According to vdW-DF-cx, CuO in No. 131 ((100) in-plane biaxial strain of +4.5%) has a lowest optical phonon at the zone centre (negative if imaginary) of 153.1 cm⁻¹.
At the DFT-PBEsol level, ScLaPt2Al2 in P-3m1 (at 4 GPa) shows a lowest optical phonon at the zone centre (negative if imaginary) of 77.62 cm⁻¹.
According to DFT-r2SCAN, YSc$_3$O$_8$ in No. 8 has a lowest optical phonon at the zone centre (negative if imaginary) of 151.8 cm⁻¹, a mean electronic relative permittivity of 4.330 and a long-wavelength refractive index (mean over directions) of 2.081.
According to PET-OMat-S (machine-learned potential), Y$_2$Co$_2$CSn$_2$ in No. 12 has a lowest optical phonon at the zone centre (negative if imaginary) of 82.47 cm⁻¹.
At the DFT-HSE06 level, Ba2ZnGa in P4/mmm shows a lowest optical phonon at the zone centre (negative if imaginary) of 12.45 cm⁻¹.
At the DFT-HSE06 level, In$_4$PAsSb$_2$ in No. 38 shows a lowest optical phonon at the zone centre (negative if imaginary) of 39.02 cm⁻¹.
According to DFT-PBEsol, InAl2N3 in P3m1 (-1% uniaxial strain along [0001]) has a lowest optical phonon at the zone centre (negative if imaginary) of 104.7 cm⁻¹, a mean lattice thermal conductivity at 300 K of 77.18 W/(m K), a lattice thermal conductivity across the c axis at 300 K of 95.60 W/(m K), a lattice thermal conductivity along the c axis at 300 K of 40.34 W/(m K) and a mean lattice thermal conductivity at 300 K with a single isotope of each element of 77.62 W/(m K).
According to DFT-PBEsol, MgHgZnS$_3$ in No. 44 has a lowest optical phonon at the zone centre (negative if imaginary) of 37.03 cm⁻¹.
According to DFT (LDA), NaCl-type ScS ([110] axis strained uniaxially by +2.4%) has a lowest optical phonon at the zone centre (negative if imaginary) of 329.4 cm⁻¹.
At the PET-OMat-S (machine-learned potential) level, TaW$_2$MoP$_4$ in No. 187 shows a lowest optical phonon at the zone centre (negative if imaginary) of 93.02 cm⁻¹.
According to optB88-vdW, AlAg$_2$ in No. 139 has a lowest optical phonon at the zone centre (negative if imaginary) of 113.0 cm⁻¹.
According to DFT (LDA), Te$_4$Sb$_3$AsCl$_4$ in No. 8 ((001) in-plane biaxial strain of -3%) has a lowest optical phonon at the zone centre (negative if imaginary) of 41.21 cm⁻¹.
According to MACE-MPA-0 (machine-learned potential), Ti$_2$MoAl$_5$ in No. 47 has a lowest optical phonon at the zone centre (negative if imaginary) of 148.6 cm⁻¹.
At the DFT-PBEsol level, CsSnAlF$_6$ in No. 1 shows a lowest optical phonon at the zone centre (negative if imaginary) of 49.20 cm⁻¹, a mean electronic relative permittivity of 2.453 and a long-wavelength refractive index (mean over directions) of 1.566.
At the DFT-HSE06 level, TaNi$_6$Tl in No. 123 shows a lowest optical phonon at the zone centre (negative if imaginary) of 89.55 cm⁻¹.
According to PBEsol+D3(BJ), Mg2Si in Fm-3m (+3% biaxial strain in the (110) plane, other dimensions held) has a lowest optical phonon at the zone centre (negative if imaginary) of 241.6 cm⁻¹.